| compound | symmetry | system | theory | result |
|---|---|---|---|---|
| cubic inverse perovskite Ba3SnN | - | - | r2SCAN+rVV10 | hull distance 68 meV per atom; atomisation energy per atom 3.71 eV per atom; D(EF) 1.14 per eV per atom; band value of the electronic specific heat coefficient 13.45 mJ/(mol K²); density 5.44 g/cm3; DFT+SOC formation energy -0.732 eV per atom |
| Zr4FeRh3 | P4/mmm, No. 123 | - | r2SCAN | hull distance 59 meV per atom; atomisation energy per atom 6.10 eV per atom; D(EF) 0.66 per eV per atom; band value of the electronic specific heat coefficient 12.40 mJ/(mol K²); density 8.70 g/cm3 |
| HfCoPt2 | P4/mmm, No. 123 | - | r2SCAN | hull distance 22 meV per atom; atomisation energy per atom 6.47 eV per atom; D(EF) 0.24 per eV per atom; band value of the electronic specific heat coefficient 2.20 mJ/(mol K²); density 17.21 g/cm3; DFT+SOC formation energy -0.850 eV per atom |
| Pd7Te4 | P21212 | - | r2SCAN | hull distance 77 meV per atom; atomisation energy per atom 3.73 eV per atom; D(EF) 0.45 per eV per atom; band value of the electronic specific heat coefficient 11.8 mJ/(mol K²); density 9.54 g/cm3; DFT+SOC formation energy -0.281 eV per atom |
| sodium nickel carbonophosphate (Na3Ni(CO3)(PO4)) | P21/m, No. 11 | - | r2SCAN+U | heat capacity at 50 K and constant volume 38 J/(mol K); heat capacity at 100 K and constant volume 109 J/(mol K); heat capacity at 200 K and constant volume 186 J/(mol K); heat capacity at 298 K and constant volume 225 J/(mol K); heat capacity at 600 K and constant volume 282 J/(mol K); heat capacity at 1000 K and constant volume 307 J/(mol K) |
| LiCoIrSi | F-43m, No. 216 | periodic 1/1 multilayer | PBEsol+DMFT | electronic heat capacity coefficient 3.468 mJ/(mol K²) |
| Pd12P2H5 | P4mm, No. 99 | temperature: 300 | PET-MAD, anharmonic (SCPH), at 300 K, on a structure that the potential relaxed and DFT didn't | V(300 K) from SCPH with an ML potential 11.98 Å3/atom; MLP-based SCPH phonon entropy Sph at 300 K 545 J/(mol K) |
| ThTc2Si2 | I4/mmm, No. 139 | - | r2SCAN | hull distance 0.0 meV per atom; atomisation energy per atom 6.25 eV per atom; D(EF) 0.89 per eV per atom; band value of the electronic specific heat coefficient 10.50 mJ/(mol K²); density 9.04 g/cm3; DFT+SOC formation energy -0.703 eV per atom |
| CeEuP2 | R-3m | - | r2SCAN+rVV10 | hull distance 0.0 meV per atom; atomisation energy per atom 5.05 eV per atom; D(EF) 1.73 per eV per atom; band value of the electronic specific heat coefficient 16.32 mJ/(mol K²); density 5.87 g/cm3 |
| Mg5InAl | P4/mmm, No. 123 | - | r2SCAN | hull distance 96 meV per atom; atomisation energy per atom 2.05 eV per atom; D(EF) 0.32 per eV per atom; band value of the electronic specific heat coefficient 5.32 mJ/(mol K²); density 2.69 g/cm3 |
| Sn3GeO5 | P21, No. 4 | - | r2SCAN, harmonic, at constant volume | r2SCAN harmonic phonon heat capacity at 298 K 182.7 J/(mol K) |
| Mn2SnS4 | Cmmm, No. 65 | - | r2SCAN | heat capacity at 50 K and constant volume 41.3 J/(mol K); heat capacity at 100 K and constant volume 98.7 J/(mol K); heat capacity at 200 K and constant volume 147.0 J/(mol K); heat capacity at 298 K and constant volume 161.0 J/(mol K); heat capacity at 600 K and constant volume 170.8 J/(mol K); heat capacity at 1000 K and constant volume 173.6 J/(mol K) |
| PdPtSn4 | P4/mmm, No. 123 | - | r2SCAN | hull distance 3 meV per atom; atomisation energy per atom 4.19 eV per atom; D(EF) 0.30 per eV per atom; band value of the electronic specific heat coefficient 4.26 mJ/(mol K²); density 9.49 g/cm3; DFT+SOC formation energy -0.369 eV per atom |
| FeAl5Cd | Ama2, No. 40 | - | PBEsol+DMFT | electronic heat capacity coefficient 5.628 mJ/(mol K²) |
| CoNiGa3 | Imma, No. 74 | - | r2SCAN | hull distance 34 meV per atom; atomisation energy per atom 3.86 eV per atom; D(EF) 0.32 per eV per atom; band value of the electronic specific heat coefficient 3.75 mJ/(mol K²); density 8.01 g/cm3 |
| Nb2Pd | Fmmm, No. 69 | - | PBEsol+DMFT | electronic heat capacity coefficient 5.313 mJ/(mol K²) |